Crystal & Space group & Theory & R2SCAN gap without the coupling [eV] \\
\hline
monoclinic TeSe₂ & P2₁, #4 & r2SCAN & 0.95 \\
C17H19IN2O & P-1 & r2SCAN & 2.30 \\
triclinic Li₂UMo₂O₁₀ & P1̄, #2 & r2SCAN & 2.81 \\
rhombohedral CaY₂ZrO₆ & R3, #146 & r2SCAN & 5.18 \\
monoclinic CsRbCu₂S₂ & P2₁/m, #11 & r2SCAN & 1.76 \\
triclinic K₃RhO₃ & P1̄, #2 & r2SCAN & 1.11 \\
monoclinic Tl₂CeAs₂O₆ & C2/m, #12 & r2SCAN & 0.89 \\
monoclinic GeSCl & Cm, #8 & r2SCAN & 1.84 \\
monoclinic CaB₂N₂H₁₀ & C2, #5 & r2SCAN & 4.21 \\
monoclinic Cs₃GeS₃ & C2/m, #12 & r2SCAN & 2.54 \\
triclinic C₁₂H₂₀N₂O₂ & P1̄, #2 & r2SCAN & 2.17 \\
monoclinic K₂SeCl₈ & C2/m, #12 & r2SCAN & 2.13 \\
half-Heusler ZrCoAs & - & r2SCAN & 1.37 \\
Rb2CaCu2Cl6 & C2/m & r2SCAN & 2.85 \\
rhombohedral Hg₂GeS & R3m, #160 & r2SCAN & 0.59 \\
monoclinic Rb₂Mg₂TeO₆ & C2/m, #12 & r2SCAN & 3.73 \\